Formula, Symmetry, Case, Theory, Remark, Result
NaNbS2, P63/mmc, electrons, HSE06+SOC, -, thermoelectric power at room temperature and a carrier density of 1e+18 cm⁻³ -585 μV/K; thermoelectric power at room temperature and a carrier density of 1e+19 cm⁻³ -387 μV/K; thermoelectric power at room temperature and a carrier density of 1e+20 cm⁻³ -200 μV/K; thermoelectric power at room temperature and a carrier density of 1e+21 cm⁻³ -70 μV/K
SrAgAs, "P63/mmc, hexagonal", p-type carriers, r2SCAN+SOC, "The undoped crystal's own electrons and holes change the coefficient by 10 μV/K or more up to 10¹⁸ per cm³ at 300 K, up to 10¹⁹ at 600 K and up to 10¹⁹ at 900 K, and the second set's often at heavier doping and lower temperature too. Those values, of which some even have their sign reversed, hang on the gap, and on giving electrons and holes the same relaxation time. r2SCAN usually makes a gap too narrow. HSE06 gives these bands a gap of 0.32 eV", thermoelectric power at room temperature and a carrier density of 1e+18 cm⁻³ 184 μV/K; thermoelectric power at room temperature and a carrier density of 1e+19 cm⁻³ 152 μV/K; thermoelectric power at room temperature and a carrier density of 1e+20 cm⁻³ 56 μV/K
Ca2Pd3O8, "R-3m, rhombohedral", conduction electrons, r2SCAN+SOC, "The undoped crystal's own electrons and holes change the coefficient by 10 μV/K or more up to 10¹⁸ per cm³ at 900 K, and the second set's often at heavier doping and lower temperature too. Those values hang on the gap, and on giving electrons and holes the same relaxation time. r2SCAN usually makes a gap too narrow. HSE06 gives these bands a gap of 2.78 eV", thermoelectric power at room temperature and a carrier density of 1e+18 cm⁻³ -706 μV/K; thermoelectric power at room temperature and a carrier density of 1e+19 cm⁻³ -508 μV/K; thermoelectric power at room temperature and a carrier density of 1e+20 cm⁻³ -310 μV/K; thermoelectric power at room temperature and a carrier density of 1e+21 cm⁻³ -121 μV/K
Aurivillius-phase BaBi2Ta2O9, "I4/mmm, tetragonal", p-type carriers, HSE06+SOC, -, thermoelectric power at room temperature and a carrier density of 1e+18 cm⁻³ 630 μV/K; thermoelectric power at room temperature and a carrier density of 1e+19 cm⁻³ 433 μV/K; thermoelectric power at room temperature and a carrier density of 1e+20 cm⁻³ 245 μV/K; thermoelectric power at room temperature and a carrier density of 1e+21 cm⁻³ 95 μV/K
orthorhombic CsAlH4, -, conduction electrons, r2SCAN+SOC, -, thermoelectric power at room temperature and a carrier density of 1e+18 cm⁻³ -645 μV/K; thermoelectric power at room temperature and a carrier density of 1e+19 cm⁻³ -448 μV/K; thermoelectric power at room temperature and a carrier density of 1e+20 cm⁻³ -260 μV/K; thermoelectric power at room temperature and a carrier density of 1e+21 cm⁻³ -91 μV/K
SrYCuTe2Se, Cmcm, holes, r2SCAN+SOC, "The undoped crystal's own electrons and holes change the coefficient by 10 μV/K or more up to 10¹⁸ per cm³ at 900 K, and the second set's often at heavier doping and lower temperature too. Those values hang on the gap, and on giving electrons and holes the same relaxation time. r2SCAN usually makes a gap too narrow. HSE06 gives these bands a gap of 1.10 eV", thermoelectric power at room temperature and a carrier density of 1e+18 cm⁻³ 406 μV/K; thermoelectric power at room temperature and a carrier density of 1e+19 cm⁻³ 224 μV/K; thermoelectric power at room temperature and a carrier density of 1e+20 cm⁻³ 103 μV/K; thermoelectric power at room temperature and a carrier density of 1e+21 cm⁻³ 28 μV/K
AuInO2, "R-3m, rhombohedral", p-type carriers, HSE06+SOC, -, thermoelectric power at room temperature and a carrier density of 1e+18 cm⁻³ 653 μV/K; thermoelectric power at room temperature and a carrier density of 1e+19 cm⁻³ 456 μV/K; thermoelectric power at room temperature and a carrier density of 1e+20 cm⁻³ 265 μV/K; thermoelectric power at room temperature and a carrier density of 1e+21 cm⁻³ 118 μV/K
anatase HfO2, -, conduction electrons, r2SCAN+SOC, -, thermoelectric power at room temperature and a carrier density of 1e+18 cm⁻³ -459 μV/K; thermoelectric power at room temperature and a carrier density of 1e+19 cm⁻³ -265 μV/K; thermoelectric power at room temperature and a carrier density of 1e+20 cm⁻³ -100 μV/K; thermoelectric power at room temperature and a carrier density of 1e+21 cm⁻³ -24 μV/K
MgPdPt2O6, "Cmmm, orthorhombic", conduction electrons, r2SCAN+SOC, "The undoped crystal's own electrons and holes change the coefficient by 10 μV/K or more up to 10¹⁹ per cm³ at 900 K, and the second set's often at heavier doping and lower temperature too. Those values, of which some even have their sign reversed, hang on the gap, and on giving electrons and holes the same relaxation time. r2SCAN usually makes a gap too narrow. HSE06 gives these bands a gap of 2.18 eV", thermoelectric power at room temperature and a carrier density of 1e+18 cm⁻³ -662 μV/K; thermoelectric power at room temperature and a carrier density of 1e+19 cm⁻³ -464 μV/K; thermoelectric power at room temperature and a carrier density of 1e+20 cm⁻³ -269 μV/K; thermoelectric power at room temperature and a carrier density of 1e+21 cm⁻³ -108 μV/K
Na2MgPb, P63/mmc, holes, r2SCAN+SOC, "The undoped crystal's own electrons and holes change the coefficient by 10 μV/K or more up to 10²⁰ per cm³ at 300 K, up to 10²⁰ at 600 K and up to 10²⁰ at 900 K, and the second set's often at heavier doping and lower temperature too. Those values, of which some even have their sign reversed, hang on the overlap, and on giving electrons and holes the same relaxation time. r2SCAN can close a real gap. HSE06 gives these bands no gap", thermoelectric power at room temperature and a carrier density of 1e+18 cm⁻³ 1 μV/K; thermoelectric power at room temperature and a carrier density of 1e+21 cm⁻³ 20 μV/K
Rb2Ba3Cu2Sb2S10, "C2/m, monoclinic", conduction electrons, HSE06+SOC, -, thermoelectric power at room temperature and a carrier density of 1e+18 cm⁻³ -556 μV/K; thermoelectric power at room temperature and a carrier density of 1e+19 cm⁻³ -360 μV/K; thermoelectric power at room temperature and a carrier density of 1e+20 cm⁻³ -174 μV/K; thermoelectric power at room temperature and a carrier density of 1e+21 cm⁻³ -48 μV/K
NdVO4, I41/amd, electrons, r2SCAN+SOC, -, thermoelectric power at room temperature and a carrier density of 1e+18 cm⁻³ -508 μV/K; thermoelectric power at room temperature and a carrier density of 1e+19 cm⁻³ -312 μV/K; thermoelectric power at room temperature and a carrier density of 1e+20 cm⁻³ -135 μV/K; thermoelectric power at room temperature and a carrier density of 1e+21 cm⁻³ -36 μV/K